compound  symmetry  system  method  result
(10-11) Pd<sub>3</sub>Ag<sub>5</sub> surface  R-3m, no. 166  -  RPBE  RPBE adsorption energy of O 1.72 eV
TaGa  P4/mmm  (101) surface  RPBE  RPBE adsorption energy of O -1.29 eV; CO adsorption energy (RPBE) -1.37 eV; ΔE_O* − ΔE_CO* from RPBE 0.09 eV